Calculated properties

[DD-RSH-CAM with spin-orbit coupling] CdGe2S4 [I-4, tetragonal]: calculated energy by which the lowest direct gap exceeds the band gap with the DD-RSH-CAM functional = 0.46 eV
[DD-RSH-CAM] Na9(N3)Cl8 [C2/m, monoclinic]: calculated energy by which the lowest direct gap exceeds the band gap with the DD-RSH-CAM functional = 0.51 eV
[DD-RSH-CAM with spin-orbit coupling] Ca2SBr2 [P-3m1]: calculated energy by which the lowest direct gap exceeds the band gap with the DD-RSH-CAM functional = 0.84 eV
[DD-RSH-CAM with spin-orbit coupling] K3AgCl4 [R3m, rhombohedral]: calculated energy by which the lowest direct gap exceeds the band gap with the DD-RSH-CAM functional = 0.29 eV
[DD-RSH-CAM with spin-orbit coupling] Na3SbS4 [I-43m, cubic]: calculated energy by which the lowest direct gap exceeds the band gap with the DD-RSH-CAM functional = 0.14 eV
[DD-RSH-CAM with spin-orbit coupling] NaBaP [P-62m]: calculated energy by which the lowest direct gap exceeds the band gap with the DD-RSH-CAM functional = 0.00 eV
[DD-RSH-CAM with spin-orbit coupling] LiAlSe2 [Pna2_1, orthorhombic]: calculated energy by which the lowest direct gap exceeds the band gap with the DD-RSH-CAM functional = 0.00 eV
[DD-RSH-CAM with spin-orbit coupling] Ca2PbCl6 [R-3m]: calculated energy by which the lowest direct gap exceeds the band gap with the DD-RSH-CAM functional = 0.29 eV